First-principles data

crystal  symmetry  functional  result
As2Te5  Fdd2  PBEsol  conventional cell volume 2078 Å³; number of atoms in the cell 56
Bi2Ni2O5  P-1  r2SCAN+U+rVV10  volume of the conventional unit cell (72 atoms) 1003 Å³
wurtzite ZnO  -  r2SCAN  cell volume V (Z = 2) 47.46 Å³
Lu2AuO2Br3  P-1  r2SCAN  unit cell volume 397.3 Å³; number of atoms in the cell 16
SrCaAg2O4  P-1  SevenNet-0+D3(BJ) (machine-learned potential)  conventional cell volume 114.2 Å³; number of formula units Z 1
TaNb3C2P2  P3m1  HSE06  conventional cell volume 107.1 Å³; number of formula units Z 1
AlBN2  Cm  PBEsol  unit cell volume 138.3 Å³; number of atoms in the cell 16; volume per atom 8.642 Å³
ZnSnO2  P4/nmm  rev-vdW-DF2  conventional cell volume (Z = 2) 136.7 Å³
alpha-CsPbI3  Pm-3m  r2SCAN  cell volume V (5 atoms) 255.8 Å³
Cs3RbLi2In2F12  R3m  PET-MAD-S 1.6 (machine-learned potential)  volume of the unit cell (hexagonal axes) 993.2 Å³; number of formula units Z 3
B11 ZrAg  P4/nmm  B3LYP  unit cell volume 83.48 Å³; number of formula units Z 2
CoSnSi  F-43m  LDA  volume of the conventional unit cell (Z = 4) 185.0 Å³; volume per atom 15.41 Å³
Sc2ZnB6  Pmma  r2SCAN  cell volume V 173.5 Å³; number of atoms in the cell 18; volume per atom 9.640 Å³
PmMn2Ge2  I4/mmm  r2SCAN  cell volume 187.8 Å³; number of formula units Z 2
hexagonal close-packed Al  -  EAM (force field)  volume of the unit cell 34.03 Å³; number of atoms in the cell 2
Mo3TaS6Se2  P3m1  PBE+D3(BJ)  cell volume 218.7 Å³; number of atoms in the cell 12